Simulation summary

Ti3V2Sn3 [P63/mcm] by DFT (r2SCAN) => volume of the unit cell 291.7 Å³, number of formula units Z 2
Li5SbO5 [C2/m] by DFT-PBEsol => unit-cell volume 214.1 Å³, number of formula units Z 2
Ca2PbSnTe4 [I-4m2] by r2SCAN+rVV10 => unit cell volume 523.4 Å³, number of atoms in the cell 16
B2 RuZr [Pm-3m] by SevenNet-l3i5 (machine-learned potential) => unit cell volume (Z = 1) 35.34 Å³
CoSnCl6 [R3] by rev-vdW-DF2 => conventional cell volume (hexagonal axes) 575.7 Å³, number of formula units Z 3, volume per atom 23.99 Å³
Bi2ScGaO6 [Cm] by r2SCAN+rVV10 => cell volume (20 atoms) 264.6 Å³
BaPd2In [Pnma] by DFT (LDA) => cell volume (16 atoms) 364.0 Å³
SrPdIn [C2/m] by DFT (r2SCAN) => unit cell volume (Z = 4) 319.3 Å³
sodium bismuth disulfide [R-3m] by DFT-PBEsol => unit-cell volume (hexagonal axes) 281.3 Å³, number of formula units Z 3
Y3AlIn2N6 [P3m1] by DFT-PBEsol => cell volume V 188.5 Å³, number of atoms in the cell 12
NiCr2S4 [C2/m] by DFT (r2SCAN) => conventional cell volume (14 atoms) 225.7 Å³, volume per atom 16.12 Å³
ordered Sn0.75Ge0.25 [P-4m2] by PET-MAD-S 1.6 (machine-learned potential) => conventional cell volume 129.1 Å³, number of atoms in the cell 4
Al32Si15CTe16 [P-4] by HSEsol => cell volume 1622 Å³, number of atoms in the cell 64
MgGa2Se4 [I-4] by DFT (r2SCAN) => volume of the unit cell 358.4 Å³, number of atoms in the cell 14, volume per atom 25.60 Å³
SnGeTe2 [R-3m] by DFT-PBE => unit cell volume (hexagonal axes) 356.8 Å³, number of formula units Z 3
Rb2Au2HfS4 [C222] by DFT-PBEsol => volume of the conventional unit cell 464.4 Å³, number of atoms in the cell 18